r²SCAN gives Li7N2At (R3m) a hole effective mass in the ab plane of 24 mₑ and a c-axis hole effective mass of 28 mₑ.
r²SCAN predicts that Cs3K(NO3)2 (P-3m1) has a hole effective mass in the ab plane of 40 mₑ.
r2SCAN+U predicts that FeO(SO₄) (C2/c, monoclinic) has an effective hole mass along a direction tilted 11° from the normal to the b–c plane of 6.1 mₑ, a m_h* (11° from c) of 13 mₑ and a m*_h,b of 19 mₑ.
r2SCAN+rVV10 gives Cs₂PtSe₂ (Immm, orthorhombic) a m*_h,b of 0.92 mₑ, a hole effective mass along the a axis of 0.92 mₑ and a c-axis hole effective mass of 1.7 mₑ.
r²SCAN predicts that Ba₅SiO₄Cl₆ (C2/c, monoclinic) has a m_h* (5° from c) of 3.6 mₑ, a m*_h,b of 11 mₑ and an effective hole mass along a direction tilted 5° from the normal to the b–c plane of 25 mₑ.
r²SCAN gives AgAl₂O(BO₃)₂ (C2, monoclinic) a m_h* (4° from c*) of 2.7 mₑ, a m*_h,b of 6.2 mₑ and a hole eff. mass (4° from a) of 6.3 mₑ.
r²SCAN predicts that LiNpClF₄ (C2/m, monoclinic) has a hole effective mass along the a axis of 14 mₑ, an effective mass of holes along c* of 29 mₑ and a m*_h,b of 36 mₑ.
r2SCAN+U gives CrTcF6 (C2/m) an effective hole mass along a direction tilted 4° from the normal to the b–c plane of 1.3 mₑ, a m*_h,b of 4.9 mₑ and a m_h* (4° from c) of 5.4 mₑ.
r2SCAN+rVV10 predicts that talc-1A (Mg₃Si₄O₁₀(OH)₂) has a m_h* (7° from b) of 4.2 mₑ and an effective hole mass along a direction tilted 11° from the normal to the b–c plane of 5.5 mₑ.
r2SCAN+rVV10 predicts that Gd₃UO₄Br₄ (Amm2, orthorhombic) has a m*_h,b of 5.2 mₑ and a hole effective mass along the a axis of 9.4 mₑ.
r2SCAN+rVV10 predicts that ReBrCl₃ (C2/m, monoclinic) has a hole eff. mass (15° from a) of 3.7 mₑ, a m_h* (15° from c*) of 5.8 mₑ and a m*_h,b of 9.8 mₑ.
r²SCAN predicts that Ba3In2MoO9 (Immm) has a hole effective mass along the a axis of 0.44 mₑ, a c-axis hole effective mass of 16 mₑ and a m*_h,b of 42 mₑ.
r²SCAN gives Na3Y3ZrS8 (R-3m) a hole effective mass in the ab plane of 0.79 mₑ and a c-axis hole effective mass of 2.8 mₑ.
r2SCAN+rVV10 predicts that In2Se3 (C2/m) has a hole mass m_h at 3 degrees from [101] of 0.70 mₑ, a m*_h,b of 0.77 mₑ and a hole mass m_h at 3 degrees from [101̄] of 1.4 mₑ.
r2SCAN+rVV10 gives BaIn4Te7 (Pmn21) a m*_h,b of 0.32 mₑ, a c-axis hole effective mass of 2.3 mₑ and a hole effective mass along the a axis of 3.0 mₑ.
r2SCAN+rVV10 gives Ra₃PbS₄ (Pmmm, orthorhombic) a m*_h,b of 0.48 mₑ, a c-axis hole effective mass of 0.97 mₑ and a hole effective mass along the a axis of 1.4 mₑ.